| formula | space group | theory | result |
|---|---|---|---|
| rhombohedral Al4CdSb4S | R3m | r2SCAN+rVV10 | me* (DOS) 0.19 m₀; effective conduction band density of states (300 K) 2.2e+18 cm⁻³; gap to the next-higher conduction band 0.87 eV; hole effective mass mh* 0.57 m₀; valence-band density-of-states effective mass 1.3 m₀; 300 K effective density of valence-band states NV 3.5e+19 cm⁻³ |
| AgVF6 | C2/m | DFT-r2SCAN | me* (DOS) 9.0 m₀; effective conduction band density of states (300 K) 6.8e+20 cm⁻³; gap to the next-higher conduction band 0.00 eV; hole effective mass mh* 2.2 m₀; valence-band density-of-states effective mass 4.4 m₀; 300 K effective density of valence-band states NV 2.3e+20 cm⁻³ |
| trigonal Gd2CI2 | P-3m1 | r2SCAN+rVV10 | me* (DOS) 1.6 m₀; effective conduction band density of states (300 K) 5.2e+19 cm⁻³; energy offset of the next same-spin conduction band 0.00 eV; hole effective mass mh* 0.99 m₀; valence-band density-of-states effective mass 1.5 m₀; 300 K effective density of valence-band states NV 4.8e+19 cm⁻³ |
| monoclinic AuNaS3 | C2/c | DFT-r2SCAN | me* (DOS) 1.3 m₀; effective conduction band density of states (300 K) 3.7e+19 cm⁻³; gap to the next-higher conduction band 0.97 eV; hole effective mass mh* 1.3 m₀; valence-band density-of-states effective mass 1.7 m₀; 300 K effective density of valence-band states NV 5.4e+19 cm⁻³ |
| hexagonal TiBeLa3S7 | P63 | DFT-r2SCAN | me* (DOS) 8.7 m₀; effective conduction band density of states (300 K) 6.4e+20 cm⁻³; energy offset of the next same-spin conduction band 0.00 eV; hole effective mass mh* 1.7 m₀; valence-band density-of-states effective mass 4.5 m₀; 300 K effective density of valence-band states NV 2.4e+20 cm⁻³ |
| monoclinic C22H12N2 | P21/c | r2SCAN+rVV10 | me* (DOS) 4.4 m₀; effective conduction band density of states (300 K) 2.3e+20 cm⁻³; gap to the next-higher conduction band 0.00 eV; hole effective mass mh* 4.0 m₀; valence-band density-of-states effective mass 4.5 m₀; 300 K effective density of valence-band states NV 2.4e+20 cm⁻³ |
| monoclinic C12H14N2O6S | C2/c | r2SCAN+rVV10 | me* (DOS) 4.3 m₀; effective conduction band density of states (300 K) 2.2e+20 cm⁻³; gap to the next-higher conduction band 0.00 eV; hole effective mass mh* 7.2 m₀; valence-band density-of-states effective mass 11 m₀; 300 K effective density of valence-band states NV 8.5e+20 cm⁻³ |
| Y2W2O9 | Pbcn | DFT-r2SCAN | me* (DOS) 4.8 m₀; effective conduction band density of states (300 K) 2.6e+20 cm⁻³; gap to the next-higher conduction band 0.00 eV; hole effective mass mh* 2.3 m₀; valence-band density-of-states effective mass 6.0 m₀; 300 K effective density of valence-band states NV 3.6e+20 cm⁻³ |
| monoclinic C3H7Br2NO2Pb | P21/c | r2SCAN+rVV10 | me* (DOS) 0.80 m₀; effective conduction band density of states (300 K) 1.8e+19 cm⁻³; gap to the next-higher conduction band 0.00 eV; hole effective mass mh* 0.56 m₀; valence-band density-of-states effective mass 1.2 m₀; 300 K effective density of valence-band states NV 3.2e+19 cm⁻³ |
| monoclinic AgBSe2 | Cm | r2SCAN+rVV10 | me* (DOS) 0.42 m₀; effective conduction band density of states (300 K) 6.9e+18 cm⁻³; gap to the next-higher conduction band 0.98 eV; hole effective mass mh* 0.47 m₀; valence-band density-of-states effective mass 0.86 m₀; 300 K effective density of valence-band states NV 2e+19 cm⁻³ |
| trigonal KCaBe2B2O6F | P-31c | DFT-r2SCAN | me* (DOS) 0.59 m₀; effective conduction band density of states (300 K) 1.1e+19 cm⁻³; gap to the next-higher conduction band 0.71 eV; hole effective mass mh* 3.6 m₀; valence-band density-of-states effective mass 11 m₀; 300 K effective density of valence-band states NV 9.7e+20 cm⁻³ |
| cubic RhKFr2F6 | Fm-3m | DFT-r2SCAN | me* (DOS) 7.2 m₀; effective conduction band density of states (300 K) 4.9e+20 cm⁻³; gap to the next-higher conduction band 0.05 eV; energy separation between the two highest valence bands 0.00 eV |
| Na3I2Cl | Immm | r2SCAN+rVV10 | me* (DOS) 0.32 m₀; effective conduction band density of states (300 K) 4.5e+18 cm⁻³; gap to the next-higher conduction band 1.85 eV; hole effective mass mh* 1.1 m₀; valence-band density-of-states effective mass 2.4 m₀; 300 K effective density of valence-band states NV 9.6e+19 cm⁻³ |
| orthorhombic RhGaS3 | Pnma | DFT-r2SCAN | me* (DOS) 3.6 m₀; effective conduction band density of states (300 K) 1.7e+20 cm⁻³; gap to the next-higher conduction band 0.00 eV; hole effective mass mh* 1.4 m₀; valence-band density-of-states effective mass 1.9 m₀; 300 K effective density of valence-band states NV 6.4e+19 cm⁻³ |
| Ce2SbS5Br | P21/c | DFT-r2SCAN | me* (DOS) 16 m₀; effective conduction band density of states (300 K) 1.6e+21 cm⁻³; energy offset of the next same-spin conduction band 0.00 eV; exchange splitting between the conduction band minima of the two spin channels 0.26 eV; valence-band density-of-states effective mass 20 m₀; 300 K effective density of valence-band states NV 2.2e+21 cm⁻³ |
| C12H22CdCl2N4S2 | P-1 | r2SCAN+rVV10 | me* (DOS) 5.1 m₀; effective conduction band density of states (300 K) 2.9e+20 cm⁻³; gap to the next-higher conduction band 0.51 eV; hole effective mass mh* 12 m₀; valence-band density-of-states effective mass 9.6 m₀; 300 K effective density of valence-band states NV 7.5e+20 cm⁻³ |